First-principles data

3C-silver by LDA -> electronic density of states near the Fermi level (within about 0.2 eV) 0.256 states/eV per atom, mean Fermi velocity ⟨vF⟩ 14.35 10⁵ m/s
AgAu₅Si [P4/mmm, No. 123] by r²SCAN -> ρλ along the worst axis 11.7 ×10⁻¹⁶ Ω m²
FeNi₃Pt₄ [I4/mmm, No. 139] by PBEsol -> electronic density of states near the Fermi level (within about 0.2 eV) 1.129 states/eV per atom, spin polarization near the Fermi level -49.52 %, largest single-site spin moment (m_max) 3.058 μB
MnRuAl₂ [P4/mmm, No. 123] by r²SCAN -> d ln M/d ln V 0.84, bulk modulus under hydrostatic loading 149 GPa
ordered NiGe₀.₅Si₀.₅ [P2₁/m, No. 11] by r²SCAN -> transition temperature Tc calculated with μ* set to 0.10 0.00 K, transition temperature Tc calculated with μ* set to 0.16 0.00 K
K₂TiOS₂ [C2/c, No. 15] by r²SCAN -> number of electrons in occupied 3p states per K atom 6.0, DOS-weighted average of E − E_VBM over occupied K 3p states -13.12 eV, number of electrons in occupied 3d states per Ti atom 2.4, DOS-weighted average of E − E_VBM over occupied Ti 3d states -2.82 eV, number of electrons in occupied 2p states per O atom 4.8, DOS-weighted average of E − E_VBM over occupied O 2p states -3.20 eV
Mg₂Hg₂SeS₃ [Pm, No. 6] by HSE06 (remark: doubtful: it includes the strain energy of another functional's geometry) -> MgHgSe₂–MgHgS₂ mixing energy (Pmn21 endmembers as reference) 14.53 meV atom⁻¹
BiCd2O2(AsO4) [Cmc21], (010) surface, ending in 2 O over OAs by r²SCAN -> out-of-plane displacement of outer oxygen atoms (positive away from the slab centre) -0.35 angstrom
LiVO₂(TeO₃) [P2₁2₁2₁, No. 19], Te-on-vanadium antisite defect (Te_{V}) by r2SCAN with HSE06 band edges -> zero-phonon line (ZPL) for electron capture at q = 0 2.19 eV, lattice relaxation energy for electron capture by the 0 charge state 1.25 eV, avg. phonon energy (e⁻ capture at q = 0) 59 meV, lower bound on the electron–phonon coupling strength (Huang–Rhys S) for electron capture at defect charge 0 21.3, classical barrier for nonradiative electron capture in the 0 charge state 0.18 eV, vertical emission energy for radiative electron capture by the 0 state 0.94 eV
NaY₃F₁₀ [Fm3̄m, No. 225] by r²SCAN -> Y–F nearest-neighbor distance 2.19 angstrom, Na–F nearest-neighbor distance 2.71 angstrom
InHf₄Te₈ [R3̄m, No. 166] by r2SCAN+rVV10 -> spectral extent of optical hyperbolicity 0.20 eV, average interband ε₂ between 800 and 2500 nm 7.1
Li₂MgAs₂ [Cmc2₁, No. 36] by r2SCAN+rVV10 -> bulk modulus K 44 GPa